DFT results

Formula	Symmetry	System	experiment	Method	Remark	Result
orthorhombic AlPSe4	P222	-	-	r²SCAN+rVV10	-	nearest neighbours (P–Se) 2.22 Å; nearest neighbours (Al–Se) 2.38 Å
β-sodium metavanadate	-	-	density 2.877 g/cm³ (β, metamunirite, synthetic, specific gravity)	r²SCAN	-	density 2.82 g/cm³; energy above competing phases 59 meV/atom; cohesive energy 5.30 eV/atom
tetragonal Mg6CdZnO8	P4/mmm	hole transport	-	r²SCAN + SOC	-	Seebeck coefficient at 600 K (doping 1e+18 per cm³) 575 μV/K; Seebeck coefficient at 600 K (doping 1e+19 per cm³) 377 μV/K; Seebeck coefficient at 600 K (doping 1e+20 per cm³) 179 μV/K; Seebeck coefficient at 600 K (doping 1e+21 per cm³) 29 μV/K
cubic CaCu3Cr2Sb2O12	Pn-3	-	-	r²SCAN+U	-	energy above hull 12 meV/atom; density 6.17 g/cm³; formation energy with spin-orbit coupling -1.808 eV/atom
rhombohedral Ce2Co15Ga2	R-3m	-	-	r²SCAN	-	electrons per atom (filled shells, Ce 5d) 2.8; band centre from the Fermi level (filled shells, Ce 5d) -2.82 eV; electrons per atom (filled shells, Ce 4f) 1.1; band centre from the Fermi level (filled shells, Ce 4f) -0.87 eV; electrons per atom (filled shells, Co 3d) 7.7; band centre from the Fermi level (filled shells, Co 3d) -2.65 eV
orthorhombic TaVFe	Imma	-	-	r²SCAN	-	magnetic moment 0.51 μB per atom
monoclinic Ca3Al2P4	C2/c	Si incorporated on the Al sublattice	-	DD-RSH-CAM	further charges may be stable	transition level above valence band (+1/0) 1.94 eV; transition level below conduction band (+1/0) 0.18 eV; transition level above valence band (0/-1) 1.95 eV; transition level below conduction band (0/-1) 0.17 eV
tapiolite iron(II) tantalate	-	-	-	r²SCAN	-	formation energy -2.74 eV per atom